Cu(IO3)2·2H2O [P21/c]
functional: r²SCAN+rVV10
mean phonon frequency (Cu): 197 cm-1
mean phonon frequency (H): 1652 cm-1
mean phonon frequency (I): 197 cm-1
mean phonon frequency (O): 418 cm-1

MgCdTe2 [Pm]
functional: r²SCAN+rVV10
mean phonon frequency (Mg): 224 cm-1
mean phonon frequency (Cd): 95 cm-1
mean phonon frequency (Te): 97 cm-1

half-Heusler ErPdSb
functional: r2SCAN meta-GGA
mean phonon frequency: 121 cm-1
Debye temperature of the mean phonon frequency: 232 K
widest phonon gap: 8 cm-1
zero point energy: 22.5 meV/atom
isochoric specific heat at 298 K: 0.184 J/(g K)

trigonal Cd₅Te₄Se [#156]
functional: r²SCAN+rVV10
mean phonon frequency (Cd): 96 cm-1
mean phonon frequency (Te): 107 cm-1
mean phonon frequency (Se): 134 cm-1

tetragonal YBi₂Cu₂O₄Se₂ [#139]
functional: r²SCAN+rVV10
mean phonon frequency (Y): 180 cm-1
mean phonon frequency (Bi): 112 cm-1
mean phonon frequency (Cu): 125 cm-1
mean phonon frequency (O): 393 cm-1
mean phonon frequency (Se): 139 cm-1

tetragonal Nb₂Ir₂InSb [#122]
functional: r2SCAN meta-GGA
mean phonon frequency (Nb): 194 cm-1
mean phonon frequency (Ir): 140 cm-1
mean phonon frequency (In): 154 cm-1
mean phonon frequency (Sb): 166 cm-1

MgAuO2 [Cmmm]
functional: r2SCAN meta-GGA
mean phonon frequency: 325 cm-1
Debye temperature of the mean phonon frequency: 623 K
widest phonon gap: 0 cm-1
zero point energy: 60.4 meV/atom
isochoric specific heat at 298 K: 0.313 J/(g K)

spinel Y₂CdS₄ [#227]
functional: r²SCAN+rVV10
mean phonon frequency (Y): 149 cm-1
mean phonon frequency (Cd): 98 cm-1
mean phonon frequency (S): 233 cm-1

SrCaVF6 [P-31c]
functional: r²SCAN+U
mean phonon frequency (Sr): 137 cm-1
mean phonon frequency (Ca): 239 cm-1
mean phonon frequency (V): 260 cm-1
mean phonon frequency (F): 260 cm-1

hexagonal Ba₃HfIr₂O₉ [#194]
functional: r2SCAN meta-GGA
mean phonon frequency: 305 cm-1
Debye temperature of the mean phonon frequency: 586 K
widest phonon gap: 95 cm-1
zero point energy: 56.8 meV/atom
isochoric specific heat at 298 K: 0.271 J/(g K)

monoclinic calcium superoxide [#10]
functional: r²SCAN+rVV10
mean phonon frequency (Ca): 217 cm-1
mean phonon frequency (O): 357 cm-1

trigonal LaCr(PO₄)₂ [#147]
functional: r²SCAN+U
mean phonon frequency (La): 103 cm-1
mean phonon frequency (Cr): 334 cm-1
mean phonon frequency (P): 651 cm-1
mean phonon frequency (O): 515 cm-1

orthorhombic Cu₂HgGeSe₂S₂ [#42]
functional: r2SCAN meta-GGA
mean phonon frequency: 163 cm-1
Debye temperature of the mean phonon frequency: 312 K
widest phonon gap: 34 cm-1
zero point energy: 30.3 meV/atom
isochoric specific heat at 298 K: 0.300 J/(g K)

Nd3NbO7 [Pnma]
functional: r2SCAN meta-GGA
mean phonon frequency (Nd): 138 cm-1
mean phonon frequency (Nb): 253 cm-1
mean phonon frequency (O): 397 cm-1

orthorhombic strontium iodide [#62]
functional: r²SCAN+rVV10
mean phonon frequency (Sr): 99 cm-1
mean phonon frequency (I): 71 cm-1

PtP2O7 [P21/c]
functional: r2SCAN meta-GGA
mean phonon frequency (Pt): 203 cm-1
mean phonon frequency (P): 635 cm-1
mean phonon frequency (O): 546 cm-1